Calculated properties

According to DFT-HSE06, AlGa3AsSb3 [Pmm2] has a cell volume V of 219.0 Å³, a number of formula units Z of 1 and a volume per atom of 27.38 Å³. According to DFT-HSE06, C16 Zr2Ni [I4/mcm, No. 140] has a unit cell volume (12 atoms) of 219.4 Å³. According to DFT-r2SCAN, Rb3Sc2CrO6 [R-3m, No. 166] has a conventional cell volume (hexagonal axes, Z = 3) of 506.2 Å³. At the DFT-r2SCAN level, ZrTa2W2C5 [Imm2] shows a unit cell volume (20 atoms) of 223.0 Å³. At the optB88-vdW level, InGa4Bi5 [I-4m2, No. 119] shows a unit cell volume of 709.0 Å³ and a number of formula units Z of 2. According to DFT-r2SCAN, In14WN16 [Pmn21, No. 31] has a unit cell volume of 981.5 Å³ and a number of formula units Z of 2. According to PET-OMat-S (machine-learned potential), hcp zinc (remark: doubtful: it relaxed to a cell whose proportions differ from the given one's by over 8%) has a unit-cell volume (2 atoms) of 30.13 Å³ and a volume per atom of 15.06 Å³. According to DFT-r2SCAN, Cd3ZnSSe3 [P3m1, No. 156] has a cell volume V of 211.9 Å³, a number of atoms in the cell of 8 and a volume per atom of 26.49 Å³. According to DFT (LDA), Li2TlP [Fm-3m, No. 225] has a unit-cell volume of 263.5 Å³ and a number of atoms in the cell of 16. According to DFT-PBEsol, Ba8Au2P2TeSeS2 [Pm, No. 6] has a unit cell volume of 565.7 Å³ and a number of formula units Z of 1. According to TM, PbZn3Se4 [P-43m, No. 215] has a unit-cell volume (Z = 1) of 208.7 Å³. At the SevenNet-0 (machine-learned potential) level, aluminium niobate (AlNbO4) [C2/c, No. 15] shows a unit-cell volume of 234.7 Å³, a number of atoms in the cell of 24 and a volume per atom of 9.779 Å³. At the MACE-MPA-0 (machine-learned potential) level, Hf3Ti2MoN6 [Pm, No. 6] shows a unit cell volume (Z = 1) of 129.7 Å³ and a volume per atom of 10.81 Å³. At the DFT-PBEsol level, CaCdMn2Bi4 [Pmm2, No. 25] shows a volume of the unit cell of 203.6 Å³ and a number of formula units Z of 1. According to MACE-MPA-0 (machine-learned potential), Mn2AsSb [P-6m2, No. 187] has a unit cell volume of 72.95 Å³, a number of formula units Z of 1 and a volume per atom of 18.24 Å³. According to DFT-r2SCAN, Sn3Si2 [R3m, No. 160] has a unit cell volume (hexagonal axes) of 862.1 Å³ and a number of formula units Z of 6. According to r2SCAN+U, MgNiO2 [Pm, No. 6] has a unit cell volume (Z = 1) of 47.12 Å³ and a volume per atom of 11.78 Å³. According to DFT-PBEsol, TiNbRh6In4 [Cmmm] has a unit cell volume of 382.9 Å³ and a number of atoms in the cell of 24. According to MS2, NaBeP [P63/mmc, No. 194] has a cell volume of 101.6 Å³ and a number of formula units Z of 2. According to r2SCAN+rVV10, cesium hexafluoroplatinate(IV) (Cs2PtF6) [P-3m1, No. 164] has a unit cell volume of 161.3 Å³ and a number of formula units Z of 1. According to DFT-r2SCAN, CdGa2GeN4 [I-42m, No. 121] has a volume of the unit cell of 195.0 Å³ and a number of atoms in the cell of 16. According to PET-OMat-S (machine-learned potential), Pd2AuZn [Fm-3m, No. 225] has a unit cell volume (Z = 4) of 251.7 Å³ and a volume per atom of 15.73 Å³. According to PET-OMAD-S (machine-learned potential), MgHgZn2S4 [Pm, No. 6] has a conventional cell volume (8 atoms) of 171.4 Å³. At the BEEF-vdW level, mercuric selenide (HgSe) [Pnma, No. 62] shows a conventional cell volume of 261.0 Å³ and a number of formula units Z of 4.